DFT results

According to r2SCAN+rVV10, Cs2NaAlBi2 [No. 72] has a unit-cell volume (24 atoms) of 923.3 Å³. At the PBEsol level, LaPt2GeSi [Pmm2] shows a unit-cell volume (10 atoms) of 185.1 Å³. According to PBEsol, ZnInAlSe3S [P1] has a unit-cell volume (7 atoms) of 171.0 Å³. According to r2SCAN, Li6NiZn2Ge3 [Imm2] has a unit-cell volume (Z = 2) of 321.6 Å³. According to PBEsol, TaWMo2N4 [P-3m1] has a unit-cell volume (Z = 1) of 80.31 Å³. According to r2SCAN, YPtIn [P-62m] has a unit-cell volume of 195.4 Å³ and a number of atoms in the cell of 9. According to rSCAN, fluorite-type SiO2 [Fm-3m] has a unit-cell volume (12 atoms) of 92.68 Å³. According to PBEsol, Sn2Ge3Si3 [No. 6] has a unit-cell volume of 194.0 Å³, a number of formula units Z of 1 and a volume per atom of 24.25 Å³. According to PBEsol, Tb2CuInC [No. 123] has a unit-cell volume (5 atoms) of 94.31 Å³ and a volume per atom of 18.86 Å³. At the PBE level, Sc5AlN6 [No. 12] shows a unit-cell volume of 264.7 Å³ and a number of atoms in the cell of 24. At the PBE+U level, cubic SnHfO3 shows a unit-cell volume (5 atoms) of 70.83 Å³. According to r2SCAN, CoAgAl [F-43m] (remark: not the ground state) has a unit-cell volume of 208.3 Å³ and a number of atoms in the cell of 12. At the PBE+U level, TiO2 [No. 154] shows a unit-cell volume of 184.3 Å³, a number of formula units Z of 3 and a volume per atom of 20.48 Å³. At the SevenNet-l3i5 (machine-learned potential) level, YNi4B [P6/mmm] shows a unit-cell volume (12 atoms) of 149.2 Å³ and a volume per atom of 12.43 Å³. According to rev-vdW-DF2, Ca3PbS4 [No. 123] has a unit-cell volume of 190.9 Å³ and a number of atoms in the cell of 8. At the r2SCAN+U level, AgCrVO4 [No. 2] shows a unit-cell volume of 186.3 Å³ and a number of atoms in the cell of 14.